| formula | symmetry | method | remark | result |
|---|---|---|---|---|
| Rb2CdGeTe4 | I-42m | DFT (PBEsol) | - | unit-cell volume 545.5 Å³; number of atoms in the cell 16 |
| Pb4HgSe5 | I4/mmm | DFT (r2SCAN) | - | volume of the unit cell (20 atoms) 571.2 Å³; volume per atom 28.56 Å³ |
| LiLuNiSn | F-43m | DFT (PBEsol) | - | cell volume V (Z = 4) 259.0 Å³ |
| orthorhombic Rb3LiS2 | Ibam | r²SCAN+rVV10 | - | unit cell volume 720.2 Å³; number of formula units Z 4; volume per atom 30.01 Å³ |
| CrSb2O6 | P42/mnm | DFT (r2SCAN) | - | unit cell volume (Z = 2) 209.2 Å³ |
| hexagonal CaCoOS | P6_3mc | DFT (r2SCAN) | - | volume of the conventional unit cell (Z = 2) 133.0 Å³ |
| monoclinic AlB3N4 | C2/m | rev-vdW-DF2 | - | cell volume V (Z = 4) 321.4 Å³ |
| Mg2Cd3S2Te3 | Imm2 | mBEEF | - | unit cell volume 607.2 Å³; number of atoms in the cell 20 |
| trigonal In5BN6 | P31m | DFT (PBEsol) | - | cell volume V 160.4 Å³; number of atoms in the cell 12 |
| tetragonal Ca2TiCrO6 | P4/mmm | DFT (PBEsol) | - | unit-cell volume (Z = 1) 108.6 Å³ |
| orthorhombic NaAl2I7 | Fdd2 | DFT (PBE) | - | unit-cell volume 5921 Å³; number of atoms in the cell 80; volume per atom 74.01 Å³ |
| tetragonal TiNbCN | I4_1md | DFT (PBEsol) | - | unit-cell volume 163.5 Å³; number of atoms in the cell 16 |
| orthorhombic PbZrO3 | Amm2 | DFT (PBE) | - | volume of the conventional unit cell 150.2 Å³; number of formula units Z 2 |
| rhombohedral Sc2InAl2N5 | R-3m | PET-OMat-S+D3(BJ) (machine-learned potential) | - | unit cell volume (hexagonal axes) 309.1 Å³; number of atoms in the cell 30 |
| cubic Fe12SiGe3 | Pm-3m | MS2 | doubtful: the cells may be in different spin or electronic states, so their differences needn't come from the stated change | unit cell volume 177.3 Å³; number of atoms in the cell 16; volume per atom 11.08 Å³ |
| monoclinic Ta2VO7 | P2_1/c | r²SCAN+U+rVV10 | - | cell volume V (80 atoms) 896.0 Å³ |